Compound  Symmetry  Theory  Result
Mn2Pd9Al  P4/mmm, No. 123  r²SCAN  number of electrons in occupied 3d states per Mn atom 5.4; occupied Mn 3d band center relative to the Fermi level -2.92 eV; number of electrons in occupied 4d states per Pd atom 9.3; occupied Pd 4d band center relative to the Fermi level -2.75 eV; number of electrons in occupied 3p states per Al atom 1.9; occupied Al 3p band center relative to the Fermi level -3.94 eV
La2RuZn6  C2/m, No. 12  r²SCAN  number of electrons in occupied 5d states per La atom 2.9; occupied La 5d band center relative to the Fermi level -2.16 eV; number of electrons in occupied 4f states per La atom 0.2; occupied La 4f band center relative to the Fermi level -1.47 eV; number of electrons in occupied 4d states per Ru atom 7.8; occupied Ru 4d band center relative to the Fermi level -1.89 eV